r2SCAN+rVV10 run on CuInAlTe4 (space group P1, no. 1) finished: total spin moment per formula unit = 0.00 μB
r²SCAN run on Mn3FeRh4PdHg3 (space group Pmm2) (remark: the magnetic order is undecided) finished: total spin moment per formula unit = 17.65 μB
r2SCAN+U+rVV10 run on TlCu2O4 (space group I41/a) finished: total spin moment per formula unit = 0.00 μB
r²SCAN run on CuWMoO7 (space group P-1, no. 2) finished: total spin moment per formula unit = 0.00 μB
r2SCAN+U run on La3Mo14O30 (space group P1, no. 1) finished: total spin moment per formula unit = 0.00 μB
r2SCANh run on Sr4Zr4O11 (space group Pm, no. 6) finished: total spin moment per formula unit = 0.00 μB
HSE06 run on C15 NpIr2 finished: total spin moment per formula unit = 3.78 μB
r²SCAN run on Sr2PdC3 (space group P2/m) finished: total spin moment per formula unit = 0.00 μB
r²SCAN run on Ir3Al4 (space group R-3m, no. 166) finished: total spin moment per formula unit = 0.00 μB
r²SCAN run on ZrZn (space group Pm-3m) finished: total spin moment per formula unit = 0.00 μB
r²SCAN run on LiLa2RuO6 (space group R-3, no. 148) finished: total spin moment per formula unit = 0.00 μB
r2SCAN+rVV10 run on Tl2HgSnSe4 (space group C222, no. 21) finished: total spin moment per formula unit = 0.00 μB
HSE06 run on SrPbGeO4 (space group P212121, no. 19) finished: total spin moment per formula unit = 0.00 μB
r²SCAN run on Mg2HfVN4 (space group I-4m2, no. 119) finished: total spin moment per formula unit = 0.00 μB
r²SCAN run on La3Rh4Si4 (space group Immm, no. 71) finished: total spin moment per formula unit = 0.00 μB
PBE+U run on CsK2CrF6 (space group Fm-3m, no. 225) (remark: another spin order may be lower) finished: total spin moment per formula unit = 3.0 μB